r2SCAN gives tetragonal In1 Nb2 Rh2 (P4/mbm) a ΔE_f of -0.40 eV atom⁻¹.

r2SCAN+U gives infinite-layer SrFeO2 (P4/mmm) a ΔE_f of -2.31 eV atom⁻¹.

vdW-DF3-opt2 predicts that Pt5Cu6Zn (Immm) (remark: doubtful: it includes the strain energy of another functional's geometry) has a ΔE_f of -0.18 eV atom⁻¹.

r2SCAN gives orthorhombic Au2 Bi1 Pb1 (Amm2) a ΔE_f of -0.05 eV atom⁻¹.

r2SCAN+SOC gives Y2Au2Zn2Hg (C2/m) (remark: doubtful: it includes the strain energy of another functional's geometry) a ΔE_f of -0.68 eV atom⁻¹.

r2SCAN gives tetragonal Ga1 Mg3 Y4 (P4/mmm) a ΔE_f of -0.27 eV atom⁻¹.

r2SCAN+rVV10 predicts that matlockite-type BaIF (P4/nmm) has a ΔE_f of -3.24 eV atom⁻¹.

vdW-DF3-opt2 predicts that orthorhombic Au1 La1 (Pnma) has a ΔE_f of -0.84 eV atom⁻¹.

PBEsol predicts that monoclinic Ba1 C2 O6 Sr1 (Pm) has a ΔE_f of -2.35 eV atom⁻¹.

LAK predicts that Ta2W3Ru4 (P-3m1) (remark: doubtful: it includes the strain energy of another functional's geometry) has a ΔE_f of 0.00 eV atom⁻¹.

r2SCAN gives tetragonal C4 Nb3 Zr1 (I4/mmm) a ΔE_f of -0.73 eV atom⁻¹.

r2SCAN gives tetragonal Al2 Bi1 P1 (I-42d) a ΔE_f of -0.32 eV atom⁻¹.

r2SCAN gives La2BCl (R-3m) a ΔE_f of -1.04 eV atom⁻¹.

r2SCAN predicts that Ca4RhO6 (R-3c) has a ΔE_f of -2.61 eV atom⁻¹.

HSE06 predicts that NaLiZn4In2Te8 (Pm) has a ΔE_f of -0.66 eV atom⁻¹.

r2SCAN gives tetragonal Mn1 Ru5 Si2 Zr2 (P4/mbm) a ΔE_f of -0.65 eV atom⁻¹.

r2SCAN gives tetragonal Ca1 P1 Pt1 (I41md) a ΔE_f of -1.27 eV atom⁻¹.

HSEsol predicts that Cd4Se3S (Pmn21) has a ΔE_f of -0.73 eV atom⁻¹.

r2SCAN predicts that monoclinic Ba1 In2 O14 P4 (C2/c) has a ΔE_f of -2.48 eV atom⁻¹.

PBEsol gives cubic Rh1 Sb1 Zn1 (F-43m) a ΔE_f of -0.30 eV atom⁻¹.

r2SCAN+rVV10 gives tetragonal Br2 Cd1 F2 K2 (I4/mmm) a ΔE_f of -2.23 eV atom⁻¹.

r2SCAN+rVV10 predicts that LiTlTeSe3 (Cmcm) has a ΔE_f of -0.47 eV atom⁻¹.

r2SCAN predicts that Hg2Ge2AsP3 (C2) has a ΔE_f of 0.00 eV atom⁻¹.

HSE06 gives monoclinic Cu1 Sb1 Se1 Te1 (P21/m) a ΔE_f of -0.21 eV atom⁻¹.